According to DFT (r2SCAN), intermetallic VAu3 (No. 221) (cell parameters taken from VRh3) has an elastic modulus C12 of 442.4 GPa, an elastic modulus C44 of 125.8 GPa, a maximum local spin moment of 2.701 μ_B and a Poisson's ratio ν_H in the Hill approximation of 0.430.